{"compound": "Fe2Co3PtNi2", "space_group": "Pmmm", "system": "-3% equibiaxial strain in (001)", "method": "PBEsol", "longest Ni–neighbour distance in the first coordination sphere [Å]": 2.557, "out-of-plane strain ε_⊥ for the (001) orientation [%]": 3.683}